corundum-type In2O3, magnesium replacing indium (Mg_In) by r2SCAN with HSE06 band edges (remark: further charges may be stable) → number of unpaired electrons in the 0 charge state 1, number of unpaired electrons in the -1 charge state 0.00
Cu2CdSnTeSe3 (space group Cm), Sn vacancy by r2SCAN+rVV10 with HSE06 band edges → number of unpaired electrons in the -1 charge state 1
Sr2ScGaS5 (space group Cmc21), S vacancy, site 4a at 0 0.29 0.02 by r2SCAN with HSE06 band edges (remark: further charges may be stable) → number of unpaired electrons in the +2 charge state 0.00, number of unpaired electrons in the +1 charge state 1, number of unpaired electrons in the 0 charge state 0.00
AlGaN2 (space group I-42d), interstitial aluminum (Al_i) by r2SCAN with HSE06 band edges (remark: further charges may be stable) → number of unpaired electrons in the +3 charge state 0.00, number of unpaired electrons in the +2 charge state 1
NbCu3Se2S2 (space group Cmm2), nitrogen replacing sulfur (N_S) by r2SCAN with HSE06 band edges (remark: further charges may be stable) → number of unpaired electrons in the 0 charge state 1, number of unpaired electrons in the -1 charge state 0.00
Sr2PO3N (space group Pnma), strontium vacancy (V_Sr), site 4c at 0.16 0.25 0.58 by r2SCAN with HSE06 band edges → number of unpaired electrons in the -1 charge state 1, number of unpaired electrons in the -2 charge state 0.00
Cs2LiAl3F12 (space group R-3m), O on F's site, site 18h at 0.13 0.87 0.18 by r2SCAN with HSE06 band edges → number of unpaired electrons in the +1 charge state 0.00, number of unpaired electrons in the 0 charge state 1, number of unpaired electrons in the -1 charge state 0.00
Ba6SrZrB6O18 (space group R-3), aluminum replacing zirconium (Al_Zr) by r2SCAN with HSE06 band edges (remark: further charges may be stable) → number of unpaired electrons in the 0 charge state 1, number of unpaired electrons in the -1 charge state 0.00